formula, space group, functional, result
Al3ZnLa4, "Amm2, #38", DFT (r2SCAN), cell volume V 467.0 Å³; number of atoms in the cell 16
FeGeS2, Pnma, r²SCAN+rVV10, cell volume V 672.6 Å³; number of formula units Z 8
NaBaPbNbO6, F-43m, TPSS, cell volume V (Z = 4) 581.4 Å³; volume per atom 14.54 Å³
C7H5ClO2, "P21, #4", r²SCAN+D3(BJ), cell volume V (30 atoms) 311.8 Å³; volume per atom 10.39 Å³
Sr2ScTaO6, Fm-3m, DFT-PBEsol, cell volume V (40 atoms) 527.1 Å³
neptunium monoantimonide (NpSb), "Fm-3m, #225", DFT (r2SCAN), cell volume V 247.5 Å³; number of atoms in the cell 8
Ir4YCa, "F-43m, #216", WC, cell volume V 422.3 Å³; number of formula units Z 4; volume per atom 17.60 Å³
SnZr3O8, "I-42m, #121", DFT-PBEsol, cell volume V (24 atoms) 269.9 Å³
TiSiO4, Cmmm, DFT-PBEsol, cell volume V (Z = 2) 109.4 Å³
Bi5Au3Sb, "P31m, #157", r²SCAN+rVV10, cell volume V (9 atoms) 246.5 Å³
Ga2In2PSb3, "R3m, #160", hybrid DFT (HSE06), cell volume V (hexagonal axes) 708.9 Å³; number of atoms in the cell 24; volume per atom 29.54 Å³
AlSiCN, "P3m1, #156", PBE0, cell volume V (4 atoms) 41.28 Å³; volume per atom 10.32 Å³
Pt3Mg2Ba, "P6/mmm, #191", DFT (r2SCAN), cell volume V 120.8 Å³; number of formula units Z 1
InCsTe, "Cmcm, #63", DFT (r2SCAN), cell volume V 516.6 Å³; number of atoms in the cell 12
ordered Hf0.5Zr2.5Cu5, "I4/mmm, #139", DFT-PBEsol, cell volume V 490.8 Å³; number of atoms in the cell 32
Cu3Mg3As4, "P-43m, #215", AM05, cell volume V (10 atoms) 195.8 Å³